DFT results

Mo₂Si in I4/mcm, no. 140, slab: large; RPBE; DFT-RPBE adsorption energy E_ads of H -0.52 eV; RPBE-calculated adsorption energy E_ads for OH -0.79 eV; RPBE adsorption energy of H relative to that of OH 0.26 eV
Zr₃Ni₅Pd₄ (0001) in P3̄m1, no. 164, slab: large; RPBE; DFT-RPBE adsorption energy E_ads of H -0.36 eV; RPBE-calculated adsorption energy E_ads for CO -0.78 eV; RPBE adsorption energy of H relative to that of CO 0.42 eV
Mn₂Pd₃ (105) in I4/mmm, no. 139, slab: large; RPBE; DFT-RPBE adsorption energy E_ads of H -0.29 eV; DFT-RPBE adsorption energy E_ads of S -1.49 eV; RPBE adsorption energy difference E_ads(H) − E_ads(S) 1.20 eV
Au₂Sn₃ (101̄0) in P6₃/mmc, no. 194; RPBE; DFT-RPBE adsorption energy E_ads of H 0.37 eV
Zr₅CSb₃ (101̄0) in P6₃/mcm, no. 193; RPBE; DFT-RPBE adsorption energy E_ads of H -0.74 eV; DFT-RPBE adsorption energy E_ads of Cl -2.24 eV; RPBE adsorption energy difference E_ads(H) − E_ads(Cl) 1.49 eV